formula	space group	method	remark	result
delafossite PtCoO2	-	PBEsol	-	unit cell volume (hexagonal axes, Z = 3) 121.1 Å³
monoclinic Ba-In-Au-Zn compound BaInAu2Zn2	C2/m	r2SCAN	-	unit cell volume 276.7 Å³; number of atoms in the cell 12
rhombohedral BaPtH6 (barium platinum hydride)	R-3m	r2SCAN	-	unit cell volume (hexagonal axes, 24 atoms) 286.8 Å³
V3CoAg3O8	P-1	PBE+U	-	unit cell volume (15 atoms) 201.9 Å³
B4NPSb2	R3m	PBE	-	unit cell volume (hexagonal axes, 24 atoms) 333.5 Å³
tetragonal HfMoO5 (hafnium molybdenum oxide)	I4mm	CHGNet 0.3.0 (machine-learned potential)	-	unit cell volume (14 atoms) 271.8 Å³; volume per atom 19.42 Å³
InScSeTe2	R3m	rVV10	-	unit cell volume (hexagonal axes, Z = 3) 447.8 Å³; volume per atom 29.86 Å³
tetragonal Ge2ZrTiO6	I4mm	PBE	doubtful: it relaxed to a cell whose proportions differ from the given one's by over 8%	unit cell volume 283.3 Å³; number of formula units Z 2
tetragonal Zr-Ti-Rh compound ZrTiRh	P4/nmm	PBEsol	-	unit cell volume (Z = 2) 100.8 Å³
tetragonal LiGe3P3	P4/m	r²SCAN+rVV10	-	unit cell volume 635.6 Å³; number of formula units Z 4
trigonal selenium (Se)	P3_121	LDA	-	unit cell volume 68.74 Å³; number of atoms in the cell 3
monoclinic K4Na2Al2AsP3	Cm	PBE	-	unit cell volume (24 atoms) 632.0 Å³; volume per atom 26.33 Å³